Calculated properties

GaLi2C3 (space group P-3m1)
functional: r²SCAN+rVV10
conventional cell volume (12 atoms): 136.0 Å³
volume per atom: 11.33 Å³

CdMgSSe (space group R3m)
functional: HSE06
conventional cell volume (hexagonal axes): 309.2 Å³
number of atoms in the cell: 12

AlAg2Sr2 (space group Immm)
functional: HSE12s
conventional cell volume: 280.7 Å³
number of atoms in the cell: 10

Ag4Hg2SiGeSe4Te4 (space group C2)
functional: HSE06
conventional cell volume: 936.6 Å³
number of formula units Z: 2

Al5Pt2Ta (space group Fmmm)
functional: PBEsol
conventional cell volume (Z = 4): 486.1 Å³

ScZrCu2Ga2 (space group P-6m2)
functional: r²SCAN+D3(BJ)+SOC
conventional cell volume: 97.08 Å³
number of formula units Z: 1

Mn2PdFeN (space group P4/mmm)
functional: rSCAN
remark: doubtful
conventional cell volume: 61.89 Å³
number of atoms in the cell: 5

VLiI3 (space group P63/mmc)
functional: r²SCAN
remark: not the ground state
conventional cell volume (10 atoms): 372.6 Å³

uranium beryllide (space group Fm-3c)
functional: r²SCAN
conventional cell volume (112 atoms): 1070 Å³

ZnC4H4Se4 (space group C2)
functional: PBEsol
conventional cell volume: 473.4 Å³
number of formula units Z: 2
volume per atom: 18.21 Å³

AgPdO2 (space group R-3m)
functional: r²SCAN
conventional cell volume (hexagonal axes, Z = 3): 161.5 Å³

Au8Mg (space group C2/m)
functional: r²SCAN
conventional cell volume: 629.6 Å³
number of atoms in the cell: 36
volume per atom: 17.49 Å³

Cd2Si2PSb3 (space group C2)
functional: r²SCAN+SOC
conventional cell volume: 444.2 Å³
number of formula units Z: 2

MoWSe6 (space group P21)
functional: PBEsol
conventional cell volume: 395.7 Å³
number of atoms in the cell: 16

AgTlI2 (space group I4/mcm)
functional: HSE06
conventional cell volume (16 atoms): 563.0 Å³

Ti6CN5 (space group C2/m)
functional: r²SCAN
conventional cell volume (Z = 2): 230.2 Å³

Zn2SSe (space group Pmc21)
functional: PBE
conventional cell volume: 174.2 Å³
number of formula units Z: 2

Fe3LaSrO7 (space group P21)
functional: r²SCAN+U
conventional cell volume (24 atoms): 353.8 Å³

fcc titanium
functional: revPBE
conventional cell volume (4 atoms): 71.27 Å³

CuMgAsBr (space group P4/mmm)
functional: LDA
conventional cell volume (Z = 1): 74.91 Å³

wurtzite silicon carbide
functional: PW91
conventional cell volume: 42.71 Å³
number of atoms in the cell: 4
volume per atom: 10.68 Å³

Ni2RuGe (space group Fm-3m)
functional: PBEsol
conventional cell volume: 192.3 Å³
number of formula units Z: 4

C12H4F4I2O2 (space group P-1)
functional: r²SCAN+D3(BJ)
conventional cell volume (Z = 1): 330.0 Å³

K2TeI2Br2 (space group P42/mnm)
functional: PBEsol
conventional cell volume (14 atoms): 548.2 Å³